Mg2BeHg9S6Te6 (space group Cm, no. 8)
functional: PET-OMat-S (machine-learned potential)
volume of the unit cell: 1443 Å³
number of atoms in the cell: 48

Mn11ZnO16 (space group C2, no. 5)
functional: PBE+U
volume of the unit cell: 654.1 Å³
number of atoms in the cell: 56

Se (space group C2/m, no. 12)
functional: r2SCAN+D4
volume of the unit cell (16 atoms): 469.4 Å³

YScAu2Si2 (space group P3m1)
functional: rev-vdW-DF2
volume of the unit cell: 113.2 Å³
number of formula units Z: 1